Calculated properties

When defect chalcopyrite ZnIn2Se4(100) grown on tetragonal K2MgH4(001) is calculated with r²SCAN+rVV10 with HSE06 band edges, the valence offset (film less substrate) is -1.68 eV and the conduction offset (film less substrate) is -4.47 eV. We ran r²SCAN+rVV10 with HSE06 band edges on Nowotny–Juza LiZnP(110) grown on cubic GaAs(110) and found that its valence offset (film less substrate) is -0.140 eV and its conduction offset (film less substrate) is 0.406 eV. We ran r²SCAN+rVV10 with HSE06 band edges on trigonal HfS2(0001) grown on orthorhombic SiS2(100) and found that its valence offset (film less substrate) is 0.09 eV and its conduction offset (film less substrate) is -1.94 eV. We ran r²SCAN+rVV10 with HSE06 band edges on hexagonal TlInS2(10-10) grown on tetragonal BaO2(001) and found that its valence offset (film less substrate) is 0.858 eV and its conduction offset (film less substrate) is -2.22 eV. We ran r²SCAN+rVV10 with HSE06 band edges on rhombohedral LaCuO2(01-12) grown on hexagonal MoTe2(0001) and found that its valence offset (film less substrate) is -0.59 eV and its conduction offset (film less substrate) is 2.02 eV. We ran r²SCAN+rVV10 with HSE06 band edges on I-42d AgInSe2(103) on I-42d AgAlTe2(103), fit 3 (remark: not checked against measurements) and found that its valence offset (film less substrate) is -0.26 eV and its conduction offset (film less substrate) is -1.34 eV. When hexagonal BN(0001) grown on rhombohedral Sr3P2O8(0001) is calculated with r²SCAN+rVV10 with HSE06 band edges, the valence offset (film less substrate) is -1.47 eV and the conduction offset (film less substrate) is -3.49 eV. When cubic CsF(100) grown on tetragonal Ba2CaWO6(110) is calculated with r²SCAN+rVV10 with HSE06 band edges, the valence offset (film less substrate) is -1.79 eV and the conduction offset (film less substrate) is 1.31 eV.